- SiClF₂ (P-1): r²SCAN+rVV10 calculated Kane energy E_P of the lowest direct interband transition 2.20 eV
- KMgAs (P4/nmm): DFT (r2SCAN) calculated Kane energy E_P of the lowest direct interband transition 5.97 eV
- SnAs₂S (Pmn2₁), gap: HSE06, wavelength: 589, thickness: 500: r²SCAN+rVV10 calculated Kane energy E_P of the lowest direct interband transition 0.20 eV
- Cd₂Al₃O₆ (I-43m): DFT (r2SCAN) calculated Kane energy E_P of the lowest direct interband transition 1.63 eV
- Na₂MgF₄ (Pbam), gap: HSE06, wavelength: 589, thickness: 500: DFT (r2SCAN) calculated Kane energy E_P of the lowest direct interband transition 0.00 eV
- K3NbS4 (I-43m): r²SCAN+D3 calculated Kane energy E_P of the lowest direct interband transition 1.39 eV
- KBa3SnSb (Pmc21), gap: G0W0, wavelength: 1064, thickness: 500: r²SCAN+rVV10 calculated Kane energy E_P of the lowest direct interband transition 0.09 eV
- ReTc₅Sn₂As₁₂ (Cmc2₁), gap: HSE06, wavelength: 2000, thickness: 500: r²SCAN+rVV10 calculated Kane energy E_P of the lowest direct interband transition 1.02 eV
- InGaSeS (P-6m2): r²SCAN+rVV10 calculated Kane energy E_P of the lowest direct interband transition 2.74 eV
- BCN (Amm2), gap: HSE06, wavelength: 589, thickness: 500: DFT (r2SCAN) calculated Kane energy E_P of the lowest direct interband transition 2.85 eV
- NbOF₂ (C2), gap: HSE06, wavelength: 589, thickness: 500: DFT (r2SCAN) calculated Kane energy E_P of the lowest direct interband transition 0.01 eV
- TiOBr2 (Imm2), gap: HSE06, wavelength: 589, thickness: 500: DFT (r2SCAN) calculated Kane energy E_P of the lowest direct interband transition 0.02 eV
- Ba₂ThS₆ (P4₂/nmc): r²SCAN+rVV10 calculated Kane energy E_P of the lowest direct interband transition 0.00 eV
- rhombohedral ZnIn2S4 (R3m): r²SCAN+rVV10 calculated Kane energy E_P of the lowest direct interband transition 0.83 eV, calculated offset of the absorption edge above E_g 0.66 eV
- CuZnAsSe₄ (I-4): r²SCAN+rVV10 calculated Kane energy E_P of the lowest direct interband transition 3.35 eV
- MgCd₃Se₄ (I-42m): DFT (r2SCAN) calculated Kane energy E_P of the lowest direct interband transition 9.99 eV, calculated offset of the absorption edge above E_g 0.09 eV
- Hg₂Sb₄O₅Br₄ (C2): DFT (r2SCAN) calculated Kane energy E_P of the lowest direct interband transition 1.13 eV
- CaAsS₃ (P2₁/c): DFT (r2SCAN) calculated Kane energy E_P of the lowest direct interband transition 0.20 eV
- CsPt2S3 (R-3m): r²SCAN+rVV10 calculated Kane energy E_P of the lowest direct interband transition 0.24 eV, calculated offset of the absorption edge above E_g 0.07 eV
- NbO(PO4) (Imm2): DFT (r2SCAN) calculated Kane energy E_P of the lowest direct interband transition 0.16 eV
- KScO2 (R-3m): r²SCAN+rVV10 calculated Kane energy E_P of the lowest direct interband transition 1.12 eV
- AgSiF₅ (I-4), gap: HSE06, wavelength: 589, thickness: 500: DFT (r2SCAN) calculated Kane energy E_P of the lowest direct interband transition 0.02 eV
- Sr3NbSb3O (Pnma): r²SCAN+rVV10 calculated Kane energy E_P of the lowest direct interband transition 0.40 eV
- Ba4AcSbTe4 (I4/mmm): r²SCAN+rVV10 calculated Kane energy E_P of the lowest direct interband transition 1.34 eV